Computed values

* SrAc₂P₂ (space group P4/nmm, no. 129): r2SCAN volume of the conventional unit cell (20 atoms) 734.4 Å³
* WFe₅Al₂ (space group I4/mmm, no. 139): r2SCAN volume of the conventional unit cell (Z = 2) 202.4 Å³
* U₂Pt₂In (space group P4/mbm, no. 127): MACE-MPA-0 (machine-learned potential) (remark: not the ground state) volume of the conventional unit cell 221.1 Å³, number of atoms in the cell 10
* bcc chromium: CHGNet 0.3.0 (machine-learned potential) volume of the conventional unit cell (2 atoms) 23.34 Å³
* Pd₆Se (space group R3̄m, no. 166): SevenNet-0 (machine-learned potential) volume of the conventional unit cell (hexagonal axes) 334.3 Å³, number of atoms in the cell 21
* La₄ZnIn (space group C2/m, no. 12): r2SCAN volume of the conventional unit cell (Z = 2) 384.7 Å³, volume per atom 32.06 Å³
* K₄HgSb₂ (space group R3̄m, no. 166): PET-OMAD-S+D3(BJ) (machine-learned potential) volume of the conventional unit cell (hexagonal axes, Z = 3) 839.7 Å³
* HfZr3Ir4Sn4 (space group Pm): PBEsol volume of the conventional unit cell 229.1 Å³, number of atoms in the cell 12
* CaNbOsGa (space group F4̄3m, no. 216): HSE06 volume of the conventional unit cell (16 atoms) 269.3 Å³
* BeZnCd₂SeTe₃ (space group Cm, no. 8): PBEsol volume of the conventional unit cell 444.8 Å³, number of formula units Z 2
* uranium oxytribromide (UOBr₃) (space group P4₂/mnm, no. 136): r2SCAN+rVV10 volume of the conventional unit cell (20 atoms) 594.4 Å³, volume per atom 29.72 Å³
* AgCdGaSe₃ (space group Cm, no. 8): PET-MAD-S 1.6 (machine-learned potential) volume of the conventional unit cell (Z = 2) 314.6 Å³
* InAlTe2 (space group I4/mcm): PBEsol volume of the conventional unit cell (16 atoms) 462.3 Å³, volume per atom 28.89 Å³
* Nb₂FeZn (space group Cmmm, no. 65): PBEsol volume of the conventional unit cell 117.4 Å³, number of formula units Z 2, volume per atom 14.67 Å³
* SrPb2SnBr8 (space group P2/m): r2SCAN+rVV10 volume of the conventional unit cell (12 atoms) 431.4 Å³, volume per atom 35.95 Å³
* K₃Tb₂ScS₆ (space group C2/m, no. 12): r2SCAN+rVV10 volume of the conventional unit cell (Z = 2) 592.3 Å³